DFT results

When triclinic YSc₃(BO₃)₄ (space group P-1) is calculated with r2SCAN, the main component V_zz of the EFG tensor at Y is -5.85 ×10²¹ V/m² and the EFG asymmetry parameter η at the Y site is 0.31.

When Sc4Se2S (space group Cmmm) is calculated with r2SCAN, the main component V_zz of the EFG tensor at Se is -1.07 ×10²¹ V/m², the EFG asymmetry parameter η at the Se site is 0.35, the main component V_zz of the EFG tensor at S is -0.47 ×10²¹ V/m², the EFG asymmetry parameter η at the S site is 0.81, the S NQCC (absolute value) is 0.794 MHz and the maximum sulfur nuclear quadrupole resonance (NQR) frequency is 0.438 MHz.

When tetragonal In₂GaSe₄ (indium gallium selenide) (space group I-42m) is calculated with r²SCAN+rVV10, the main component V_zz of the EFG tensor at In is 3.83 ×10²¹ V/m², the EFG asymmetry parameter η at the In site is 0.00, the In NQCC (absolute value) is 71.4 MHz, the maximum indium nuclear quadrupole resonance (NQR) frequency is 11.9 MHz, the main component V_zz of the EFG tensor at Ga is 5.26 ×10²¹ V/m² and the EFG asymmetry parameter η at the Ga site is 0.00.

We ran r2SCAN on orthorhombic PdPtP (palladium platinum phosphide) (space group Pnma) and found that its main component V_zz of the EFG tensor at P is -3.21 ×10²¹ V/m² and its EFG asymmetry parameter η at the P site is 0.21.